compound	symmetry	theory	remark	magnetic moment [μB per formula unit]
zirconium(IV) molybdate (ZrMo2O8)	P-3m1	r2SCAN meta-GGA	-	0.00
CaY2Hf3Te3	I4/mmm	r2SCAN meta-GGA	-	0.00
β-indium(II) selenide	P63/mmc	r2SCAN+rVV10	-	0.00
HfCrN	Cmmm	DFT (PBEsol)	another spin order may be lower	0.78
MoNi4	R-3m	r2SCAN meta-GGA	another spin order may be lower	2.46
Sr3Cu2Sc2O5S2	I4/mmm	r2SCAN+rVV10	-	0.00
Rb8Rh2O9	P-1	r2SCAN meta-GGA	-	0.00
MnFeAs	P-62m	PBE+rVV10L	other calculations of this phase find no net moment	4.47
Y6Ge4SiTe	Cmcm	r2SCAN meta-GGA	-	0.00
Mg2NiRhO5	Cc	PBE+U	another spin order may be lower	3.00
K3CrSe4	Fmm2	r2SCAN meta-GGA	-	1.00
MgCd7O8	Fm-3m	HSE06 hybrid DFT	-	0.00
RbSbO2	C2/c	r2SCAN meta-GGA	-	0.00
LaPr7Nb8O32	C2	r2SCAN meta-GGA	4f moments left out	0.00
TiAg5	P4/mmm	DFT (PBEsol)	another spin order may be lower	0.82
Cs4BaSr3Sb3AsO12	R3	r2SCAN meta-GGA	-	0.00
Mg3Mn2Cr2Se7	Immm	r2SCAN+rVV10	-	0.00
NiV11O18	P1	r2SCAN meta-GGA	the magnetic order is undecided	19.00
MnBr2	P-3	r2SCAN+U+rVV10	-	3.6
ZrTiWS7	P-1	r2SCAN+rVV10	-	0.00
EuPbTi2O6	I-42m	AM05+U	another spin order may be lower	7.0
Sc4Nb4(PO4)8(SO4)3(SeO4)	P1	r2SCANh	-	0.00
NbCoH3	Cmcm	r2SCAN meta-GGA	-	0.00
Cr2Ga	I4/mmm	r2SCAN meta-GGA	-	0.00
In3AlP4	I-42m	HSE06 hybrid DFT	-	0.00
Mg2CdZn2Te5	I-4m2	r2SCAN+rVV10	-	0.00
Fe2PtPdNi4	P4/mmm	DFT (PBEsol)	another spin order may be lower	9.38
CaScMg7Sn	Amm2	r2SCAN meta-GGA	the magnetic order is undecided	0.00
Zn9Ga4Te11	Pm	r2SCAN meta-GGA	-	0.00
CrTaF6	P4/mmm	r2SCAN meta-GGA	another spin order may be lower	1.95
HfCoIrSi2	Cmme	r2SCAN meta-GGA	-	0.43
LiMnVO4	Cmcm	r2SCAN+U	-	0.00